MgHgSn2As4 (space group I-4) / r2SCAN+rVV10 / rms displacement at 298 K (As, c): 0.115 Å / rms displacement at 298 K (As, perpendicular to c): 0.111 Å
BaSrMgP2 (space group Cmc21) / r2SCAN with spin–orbit coupling / undoped conductivity over relaxation time (900 K): 0.0019 ×10¹⁸ per Ω m s
BaGeB2S6 (space group P1) / r²SCAN / volume: 20 Å³ per atom
YGa5Al (space group P4/mmm), neutral antisite Ga on the Y sublattice, supercell size: 28 atoms / r²SCAN / mean outward shift of the defect site's first shell of neighbours: -0.099 Å / largest shift of a host atom: 0.144 Å